MgZr6O12 (#148)
functional: r2SCAN
density: 5.68 g/cm3

2H-tungsten diselenide (#194), V_W-Mo_W pair
functional: HSE06
remark: shallow levels aren't counted
most positive stable charge state: 0 e
lowest stable net charge: -3 e

ScZn2Al2 (#139)
functional: r2SCAN
L*: 81
CIELAB red-green coordinate a*: -2
yellowness (b*): 1
chroma (C*ab): 2

Cu3NbSe2S2 (#35), F_Se defect, in the growth that favours it most
functional: r²SCAN with HSE06 band edges
defect formation enthalpy with the Fermi energy at midgap: 1.92 eV

Bi2O2Se (Immm), on the lattice of Bi2O2S
functional: BEEF-vdW
ω_max(Γ) of the simulation cell: 477.5 cm-1

YMnInTe3 (#11)
functional: r²SCAN+rVV10
volume: 33 Å³/atom

In2Te5 (diindium pentatelluride) (#87)
functional: HSE06
computed energy band gap: 1.5 eV

ScInS2 (#166), V_In defect, in the growth that favours it most
functional: r²SCAN with HSE06 band edges
E_f(q = 0, EF = E_VBM): 0.08 eV
E_f(q = -1, EF = E_VBM): 0.09 eV

Pd2Ag2AuIn2 (#12)
functional: r2SCAN
5s orbital population per In atom (occupied states): 1.2
centre of gravity of the occupied In 5s states with respect to the Fermi energy: -5.99 eV
5p orbital population per In atom (occupied states): 2.2
centre of gravity of the occupied In 5p states with respect to the Fermi energy: -3.64 eV

AgCrHfSe4 (#74)
functional: r2SCAN
volume: 24 Å³/atom

CaO(001) (rock salt structure)/Ag(111) interface
functional: r²SCAN+rVV10 with HSE06 band edges
φBn: 3.01 eV

RbK2VSe4 (I-42m)
functional: r²SCAN+rVV10
hull distance: 54 meV/atom
atomisation energy per atom: 3.51 eV/atom
density: 3.51 g/cm3